Within r²SCAN+U, CrRhO4 (space group I41md) is found to have an avg. Im ε_inter for λ from 800 to 2500 nm of 12.

Within HSE06@PBE, trigonal K2GeF6 (ε_biax = +2.4% in the (0001) plane) is found to have a computed VBM–CBM gap of 8.33 eV.

Within r2SCAN, Bi2MgSnO6 (space group R3) is found to have a strongest IR peak position of 327 1/cm, an intensity of the strongest IR band of 1766 km/mol, an infrared intensity sum of 9078 km/mol and a largest ω_LO among the polar modes of 656 1/cm.

AlZr4N3 (space group P63/mmc) was studied in r2SCAN, where its net magnetic moment μ equals 0.00 Bohr magnetons per atom.